{"formula": "R-3m MoB2(10-14) on a Pmc21 AlInN2(100) [wurtzite (11-20)] substrate", "xc": "r²SCAN+rVV10", "closest atomic contact across the interface [Å]": 1.50, "interface dipole Δ [eV]": 1.72}